Calculated properties

PET-OMat-S (machine-learned potential) gives In2Cu2Rh4BC (I4/mmm) a cell volume V (Z = 2) of 273.8 Å³.

r2SCAN gives Mg2Zn3Se5 (I4/mmm) a cell volume of 389.7 Å³ and a number of atoms in the cell of 20.

r2SCAN gives CuNi3Mn4As4 (P-43m) a volume of the conventional unit cell (Z = 1) of 181.2 Å³.

PET-OMAD-S (machine-learned potential) predicts that WPdGe (P-62m) has a conventional cell volume of 133.7 Å³ and a number of atoms in the cell of 9.

SG4 gives CuPdV2 (P4/mmm) a unit-cell volume (4 atoms) of 51.93 Å³.

PET-OMat-S+D3(BJ) (machine-learned potential) gives Ga5Al3Se7S (P3m1) a unit cell volume of 385.1 Å³, a number of formula units Z of 1 and a volume per atom of 24.07 Å³.

PET-OMAD-S (machine-learned potential) gives InTlS (Cmcm) a cell volume V of 320.7 Å³ and a number of formula units Z of 4.

r²SCAN+U predicts that Co2LiO4 (P2/m) has a unit cell volume of 64.96 Å³ and a number of formula units Z of 1.

PBEsol gives GaBP2 (R3m) a unit cell volume (hexagonal axes) of 187.4 Å³ and a number of formula units Z of 3.

PBE predicts that BaCu2GaS4 (Ama2) has a unit cell volume (32 atoms) of 723.2 Å³.

WC gives chalcopyrite AlCuSe2 (I-42d) a volume of the conventional unit cell of 349.8 Å³ and a number of formula units Z of 4.

revTPSS gives cubic BAs a unit cell volume of 108.6 Å³ and a number of atoms in the cell of 8.

PBEsol gives CuRuSr2O6 (R3) a volume of the conventional unit cell (hexagonal axes, Z = 3) of 357.7 Å³ and a volume per atom of 11.92 Å³.

r2SCAN gives ordered Mg0.25Zn0.75O (Cc) a unit cell volume of 379.3 Å³ and a number of atoms in the cell of 32.

r²SCAN+SOC predicts that Ba4GeP (P4/mmm) has a unit-cell volume (6 atoms) of 242.0 Å³ and a volume per atom of 40.33 Å³.

r2SCAN predicts that scheelite-type PrAsO4 has a unit cell volume (Z = 4) of 306.4 Å³ and a volume per atom of 12.77 Å³.